r2SCAN meta-GGA run on Lu2InSi2 (211) surface (space group P4/mbm, #127) finished: vacuum work function = 4.0 eV
r2SCAN meta-GGA run on Sr3MgIrO6 (space group R-3c), (01-12) surface, ending in half a plane of O over half a plane of O, Sr, O, Ir, O, Sr, O, O and SrMg finished: vacuum work function = 4.1 eV